weberite-type Ho3TaO7 was studied in r2SCAN, where its cell volume (44 atoms) equals 575.5 Å³.
CaZn4Te5 [I-4m2] was studied in PBEsol, where its cell volume V equals 609.0 Å³ and its number of formula units Z equals 2.
Ag2In2STe2Se [C2] was studied in HSE06, where its volume of the conventional unit cell equals 482.5 Å³ and its number of atoms in the cell equals 16.
Within PBE, ZrMoN2 [P-3m1] is found to have a unit cell volume of 44.59 Å³ and a number of atoms in the cell of 4.
rhombohedral Ge3 Os4 Si1 [R3, No. 146] was studied in SevenNet-0 (machine-learned potential), where its volume of the conventional unit cell (hexagonal axes) equals 349.0 Å³, its number of formula units Z equals 3 and its volume per atom equals 14.54 Å³.
rutile hafnia [P4_2/mnm, No. 136] was studied in SevenNet-0 (machine-learned potential), where its unit cell volume equals 76.31 Å³, its number of atoms in the cell equals 6 and its volume per atom equals 12.72 Å³.
Within r2SCAN, tetragonal Sc2CH2 [I-4m2, No. 119] is found to have a conventional cell volume (Z = 2) of 171.9 Å³ and a volume per atom of 17.19 Å³.
tetragonal Ag1 Au1 Ba1 Mg2 [I4mm, No. 107] was studied in r2SCAN, where its cell volume V (Z = 2) equals 258.8 Å³ and its volume per atom equals 25.88 Å³.